Within r2SCAN meta-GGA, LaV3SiBi [R-3m] is found to have a volume of the unit cell (hexagonal axes, 36 atoms) of 760.3 Å³ and a volume per atom of 21.12 Å³.

Within r2SCAN+rVV10, NbAlInTe5 [P2_1] is found to have a volume of the unit cell of 2113 Å³, a number of formula units Z of 8 and a volume per atom of 33.02 Å³.